* Mg2ScCu in I4/mmm: PET-OMat-S (machine-learned potential) lowest zone-center optical phonon frequency (negative if imaginary) 59.00 cm⁻¹
* HgP2 in P63/mmc, at 4 GPa: rVV10 lowest zone-center optical phonon frequency (negative if imaginary) 21.14 cm⁻¹
* In5GaSb5As in P3m1: r²SCAN lowest zone-center optical phonon frequency (negative if imaginary) 24.44 cm⁻¹
* ordered Cd0.75Zn0.25Se in Amm2, [010], [100] shear strain component = +3.6%: Stillinger-Weber (force field) lowest zone-center optical phonon frequency (negative if imaginary) 72.95 cm⁻¹
* Ti2AgCu in P4mm: GGA-PBEsol lowest zone-center optical phonon frequency (negative if imaginary) 154.0 cm⁻¹
* MgHgSn2P4 in I-4, -0.8% uniaxial strain along [001]: r²SCAN lowest zone-center optical phonon frequency (negative if imaginary) 52.60 cm⁻¹
* In7P2As2Sb3 in R3m, uniaxial [0001] strain of -1.2%: r²SCAN lowest zone-center optical phonon frequency (negative if imaginary) 22.84 cm⁻¹
* Y2CrN in R-3m, -1.5% (0001) biaxial strain: HSE lowest zone-center optical phonon frequency (negative if imaginary) 66.70 cm⁻¹